CrVSb2 (P-3m1) by PET-OMat-S (machine-learned potential) => unit cell volume (4 atoms) 83.60 Å³
Ta4Mn2N (Fd-3m) by r2SCAN => volume of the unit cell (Z = 16) 1590 Å³
MoW (Cmme) by PBEsol => cell volume 123.9 Å³, number of formula units Z 4
Bi₃Sc₄S (Cmmm) by HSE06 => cell volume V 392.5 Å³, number of atoms in the cell 16
GaAuNb₄C₂ (P6̄m2) by r2SCAN => unit-cell volume (Z = 1) 117.8 Å³
IrMo₂B₂ (Pnnm) by r2SCAN => unit cell volume (Z = 4) 223.8 Å³, volume per atom 11.19 Å³
MoNbS₄ (Pmn2₁) by r2SCAN => unit-cell volume 224.1 Å³, number of formula units Z 2, volume per atom 18.67 Å³
CdFe₅O₈ (I4̄m2) by PBE+U => unit-cell volume (Z = 2) 331.2 Å³